[r2SCAN with HSE06 band edges] La2MgGeO6 (space group R-3), Mg vacancy, in the growth that favours it most (remark: further charges may be stable): ΔHf (EF = E_VBM + Eg/2) = 0.04 eV
[r2SCAN+rVV10 with HSE06 band edges] tetragonal SnGa2MgAs4 (space group I-42m), Al substitutional on Sn, under the most favorable growth conditions for the defect: ΔHf (EF = E_VBM + Eg/2) = 0.41 eV
[r2SCAN with HSE06 band edges] rhombohedral InScO3 (space group R-3), Sc vacancy, under the most favorable growth conditions for the defect (remark: further charges may be stable): ΔHf (EF = E_VBM + Eg/2) = 3.78 eV
[r2SCAN with HSE06 band edges] chalcopyrite SnBeAs2, C substitutional on As, under the most favorable growth conditions for the defect: ΔHf (EF = E_VBM + Eg/2) = 2.21 eV
[r2SCAN with HSE06 band edges] orthorhombic Ti3Ba4O10 (space group Fmm2), Ti vacancy, Wyckoff 8c, x = 0, y = 0.14, z = 0.49, in the chemical potential limit that most favors the defect (remark: further charges may be stable): ΔHf (EF = E_VBM + Eg/2) = 2.19 eV
[r2SCAN with HSE06 band edges] hexagonal Al3BC3 (space group P63cm), C vacancy, Wyckoff 6c, x = 0.33, y = 0, z = 0.02, in the chemical potential limit that most favors the defect (remark: further charges may be stable): ΔHf (EF = E_VBM + Eg/2) = 2.96 eV
[r2SCAN+rVV10 with HSE06 band edges] monoclinic Ga3Cu3Te4Se2 (space group C2), Tm substitutional on Cu, Wyckoff 4c, x = 0.04, y = 0, z = 0.29, in the chemical potential limit that most favors the defect (remark: further charges may be stable): ΔHf (EF = E_VBM + Eg/2) = 2.78 eV
[r2SCAN with HSE06 band edges] hexagonal Li2O2 (space group P-62m), F substitutional on O, chemical potentials fixed by equilibrium with the decomposition products, lattice site 4h (1/3, 2/3, 0.19) (remark: further charges may be stable): ΔHf (EF = E_VBM + Eg/2) = 0.09 eV
[r2SCAN with HSE06 band edges] chalcopyrite AgAlS2 (space group I-42d), Ag vacancy, in the growth that favours it most (remark: further charges may be stable): ΔHf (EF = E_VBM + Eg/2) = -0.10 eV
[r2SCAN with HSE06 band edges] monoclinic Sc2SrF8 (space group C2/m), Mg substitutional on Sc, under the most favorable growth conditions for the defect: ΔHf (EF = E_VBM + Eg/2) = -0.67 eV
[r2SCAN with HSE06 band edges] strontianite (SrCO3), Li substitutional on Sr, under the most favorable growth conditions for the defect (remark: further charges may be stable): ΔHf (EF = E_VBM + Eg/2) = 0.17 eV
[r2SCAN with HSE06 band edges] Mg2SeS (space group P3m1), Mg vacancy, site 1a at 0 0 0, in the growth that favours it most: ΔHf (EF = E_VBM + Eg/2) = 1.86 eV